Formula  Space group  Theory  Result
monoclinic In₅Al₃P₈  Cm, No. 8  GFN1-xTB (tight binding)  conventional cell volume 777.9 Å³; number of atoms in the cell 32
monoclinic ZnSeCl  P2₁/m, No. 11  LDA  cell volume (6 atoms) 127.0 Å³; volume per atom 21.17 Å³
monoclinic C₄H₆S₄  P2₁/c, No. 14  vdW-DF2  cell volume (Z = 2) 384.1 Å³
monoclinic Sr₄Cd₂Bi₃Sb  Cm, No. 8  MACE-MPA-0 (machine-learned potential)  cell volume 697.3 Å³; number of atoms in the cell 20
rhombohedral RbLuSe₂  R3̄m, No. 166  PBE  cell volume (hexagonal axes, 12 atoms) 360.4 Å³
monoclinic Rb₂Mn₅O₁₀  C2/m, No. 12  r²SCAN  unit cell volume 397.5 Å³; number of atoms in the cell 34
orthorhombic CeTcSi₂  Cmcm, No. 63  PBE  conventional cell volume 297.3 Å³; number of formula units Z 4; volume per atom 18.58 Å³
trigonal MgBeZn₄Te₆  P3m1, No. 156  PBEsol+U  cell volume 329.1 Å³; number of formula units Z 1